Computed values

- Ca7Bi2S10 (P-1): r2SCAN G-modulus 35 GPa, Young's modulus of elasticity 87 GPa
- AgBSe₂ (Pna2₁): r2SCAN G-modulus 25.1 GPa, Young's modulus of elasticity 68.2 GPa, Poisson's ratio 0.36, mass density 5.94 g/cm³, bulk modulus under hydrostatic loading 78.4 GPa, Ranganathan–Ostoja-Starzewski anisotropy index 0.14
- In₄AuIr₂ (R3̄m): r2SCAN G-modulus 22.9 GPa, Young's modulus of elasticity 63.9 GPa, Poisson's ratio 0.39, mass density 11.5 g/cm³, bulk modulus under hydrostatic loading 96.9 GPa, Ranganathan–Ostoja-Starzewski anisotropy index 0.44
- CeZnAsN (R-3m): r2SCAN G-modulus 48.9 GPa, Young's modulus of elasticity 125 GPa, Poisson's ratio 0.28, mass density 6.72 g/cm³, bulk modulus under hydrostatic loading 94.1 GPa, Ranganathan–Ostoja-Starzewski anisotropy index 0.10
- GaBa₄Ge₃ (Pmm2): r2SCAN G-modulus 19.5 GPa, Young's modulus of elasticity 48.3 GPa, Poisson's ratio 0.24, mass density 5.15 g/cm³, bulk modulus under hydrostatic loading 30.0 GPa, Ranganathan–Ostoja-Starzewski anisotropy index 0.81
- MgSe2O5 (Pbcn): r2SCAN G-modulus 38.4 GPa, Young's modulus of elasticity 96.0 GPa, Poisson's ratio 0.25, mass density 4.06 g/cm³, bulk modulus under hydrostatic loading 62.9 GPa, Ranganathan–Ostoja-Starzewski anisotropy index 0.51
- La4CoIn12 (Im-3m): r2SCAN G-modulus 38.3 GPa, Young's modulus of elasticity 94.4 GPa, Poisson's ratio 0.23, mass density 7.62 g/cm³, bulk modulus under hydrostatic loading 59.0 GPa, Ranganathan–Ostoja-Starzewski anisotropy index 0.00
- ZrScAs₂ (I4₁/amd): r2SCAN G-modulus 68.1 GPa, Young's modulus of elasticity 169 GPa, Poisson's ratio 0.24, mass density 5.84 g/cm³, bulk modulus under hydrostatic loading 110 GPa, Ranganathan–Ostoja-Starzewski anisotropy index 0.89
- Bi₃AcK₃CsS₈ (R3̄m): r2SCAN+rVV10 G-modulus 23 GPa, Young's modulus of elasticity 58 GPa
- IrCoGe₂ (Pmn2₁): r2SCAN G-modulus 74 GPa, Young's modulus of elasticity 194 GPa
- SnIrY (Pnma): r2SCAN G-modulus 36.5 GPa, Young's modulus of elasticity 100 GPa, Poisson's ratio 0.37, mass density 10.4 g/cm³, bulk modulus under hydrostatic loading 126 GPa, Ranganathan–Ostoja-Starzewski anisotropy index 0.90
- V₂SrF₆ (P3̄1m): r2SCAN+U G-modulus 20.8 GPa, Young's modulus of elasticity 56.9 GPa, Poisson's ratio 0.37, mass density 3.78 g/cm³, bulk modulus under hydrostatic loading 71.3 GPa, Ranganathan–Ostoja-Starzewski anisotropy index 1.5
- TiAgF₆ (P1̄): r2SCAN G-modulus 14.5 GPa, Young's modulus of elasticity 35.1 GPa, Poisson's ratio 0.21, mass density 4.04 g/cm³, bulk modulus under hydrostatic loading 17.9 GPa, Ranganathan–Ostoja-Starzewski anisotropy index 7.2
- Hg₂Ti₅C₃ (R3̄m): r2SCAN G-modulus 91 GPa, Young's modulus of elasticity 228 GPa
- Mo₅VNb₆ (Immm): r2SCAN G-modulus 73.4 GPa, Young's modulus of elasticity 197 GPa, Poisson's ratio 0.34, mass density 9.06 g/cm³, bulk modulus under hydrostatic loading 206 GPa, Ranganathan–Ostoja-Starzewski anisotropy index 0.75
- V₆Ti₄BaO₂₄ (R3̄): r2SCAN+U G-modulus 35 GPa, Young's modulus of elasticity 81 GPa
- InRuCsH₆ (P312): r2SCAN G-modulus 9.3 GPa, Young's modulus of elasticity 25.8 GPa, Poisson's ratio 0.39, mass density 4.50 g/cm³, bulk modulus under hydrostatic loading 37.3 GPa, Ranganathan–Ostoja-Starzewski anisotropy index 37
- GaScLa (P4/nmm): r2SCAN G-modulus 21.6 GPa, Young's modulus of elasticity 57.2 GPa, Poisson's ratio 0.32, mass density 5.24 g/cm³, bulk modulus under hydrostatic loading 53.8 GPa, Ranganathan–Ostoja-Starzewski anisotropy index 1.6
- Al₂La₃I₂ (C2/m): r2SCAN+rVV10 G-modulus 23.4 GPa, Young's modulus of elasticity 58.9 GPa, Poisson's ratio 0.26, mass density 5.29 g/cm³, bulk modulus under hydrostatic loading 40.8 GPa, Ranganathan–Ostoja-Starzewski anisotropy index 0.61
- sodalite-type Li₄Be₃As₃O₁₂Cl: r2SCAN G-modulus 39.1 GPa, Young's modulus of elasticity 98.0 GPa, Poisson's ratio 0.25, mass density 3.03 g/cm³, bulk modulus under hydrostatic loading 66.2 GPa, Ranganathan–Ostoja-Starzewski anisotropy index 0.35
- Cu₉Pd₂Rh (P4/mmm): r2SCAN G-modulus 50.4 GPa, Young's modulus of elasticity 138 GPa, Poisson's ratio 0.37, mass density 9.98 g/cm³, bulk modulus under hydrostatic loading 175 GPa, Ranganathan–Ostoja-Starzewski anisotropy index 1.9
- perovskite SrIrO3 (Pnma): r2SCAN G-modulus 65 GPa
- Ir₃Fe₂Y₂B₄ (Fmmm): r2SCAN G-modulus 75.2 GPa, Young's modulus of elasticity 200 GPa, Poisson's ratio 0.33, mass density 10.2 g/cm³, bulk modulus under hydrostatic loading 197 GPa, Ranganathan–Ostoja-Starzewski anisotropy index 1.2
- Cr₅VSi₂ (P4̄m2): r2SCAN G-modulus 158 GPa, Young's modulus of elasticity 363 GPa, Poisson's ratio 0.15, mass density 6.59 g/cm³, bulk modulus under hydrostatic loading 172 GPa, Ranganathan–Ostoja-Starzewski anisotropy index 0.05